Computed values

- PtIn4 in #221: rev-vdW-DF2 theoretical band gap 0.00 eV
- In4AsP3 in #38: HSE06 + SOC intrinsic electrical conductivity in the a direction divided by the relaxation time at 600 K 0.00012 ×10¹⁸ per Ω m s, intrinsic electrical conductivity in the a direction divided by the relaxation time at 900 K 0.0068 ×10¹⁸ per Ω m s, σ_b/τ (undoped, 600 K) 0.00011 ×10¹⁸ per Ω m s, σ_b/τ (undoped, 900 K) 0.0065 ×10¹⁸ per Ω m s, intrinsic electrical conductivity in the c direction divided by the relaxation time at 600 K 0.00011 ×10¹⁸ per Ω m s, intrinsic electrical conductivity in the c direction divided by the relaxation time at 900 K 0.0066 ×10¹⁸ per Ω m s
- La3AlO6 in #36, electrons in the conduction band: HSE06 + SOC Seebeck coefficient at 300 K and a carrier concentration of 1e+18 cm⁻³ -542 uV/K, Seebeck coefficient at 300 K and a carrier concentration of 1e+19 cm⁻³ -348 uV/K, Seebeck coefficient at 300 K and a carrier concentration of 1e+20 cm⁻³ -189 uV/K, Seebeck coefficient at 300 K and a carrier concentration of 1e+21 cm⁻³ -94 uV/K
- Dy6FeSb2 in #189: r2SCAN+rVV10 size of the spin moment μ_S per dysprosium atom with spin-orbit interaction, neglecting 4f moments 0.17 μB, size of the spin moment μ_S per iron atom with spin-orbit interaction, neglecting 4f moments 2.60 μB, total spin moment without the 4f contribution (with SOC) 0.12 μB per formula unit